DFT results

r²SCAN+rVV10 predicts that AsKMo2O12V2 (P212121) has a unit cell volume (72 atoms) of 1071 Å³.

r²SCAN+rVV10 gives AuBrMo2S4 (Pmm2) a unit cell volume of 334.2 Å³ and a number of atoms in the cell of 16.

DFT-r2SCAN gives Ac2ZrS5 (Pbam) a unit cell volume (16 atoms) of 391.8 Å³.

r²SCAN+rVV10 gives Ge4Se3Te (Pmn21) a unit cell volume of 387.2 Å³, a number of formula units Z of 2 and a volume per atom of 24.20 Å³.